Calculated properties

Within r2SCAN+rVV10, Cs3Pa2Se5F2 in No. 139 is found to have a largest spin moment within a sphere of 0.44 μB.
K3BrCl2 in No. 164 was studied in HSE, where its theoretical least direct gap equals 5.89 eV, its theoretical band gap with spin-orbit coupling equals 5.73 eV and its theoretical least direct gap with spin-orbit coupling equals 5.73 eV.